DFT results

| compound | symmetry | functional | result |
|---|---|---|---|
| InSi₅ | P4/mmm, No. 123 | DFT (r2SCAN) | conventional cell volume 101.1 Å³; number of formula units Z 1; volume per atom 16.86 Å³ |
| In₄CoLa | Cmcm, No. 63 | DFT (r2SCAN) | conventional cell volume (24 atoms) 554.2 Å³ |